Computed values

VSiF$_{6}$ (R$\bar{3}$) by r2SCAN+U => total magnetic moment per atom 0.38 μ_B/atom
Sr$_{3}$Al$_{3}$N$_{5}$ (P$\bar{1}$) by DFT (r2SCAN) => mean atomic volume 14.7 Å³/atom
Hf$_{2}$GaC (P6$_{3}$/mmc), neutral vacancy on the Ga sublattice, Ga-rich by DFT (r2SCAN) => ΔE$_{f}$ without atomic relaxation 3.05 eV
Fe$_{3}$CoAl$_{4}$ (P4/mmm) by DFT (r2SCAN) => rigidity modulus 99 GPa, modulus of elasticity 243 GPa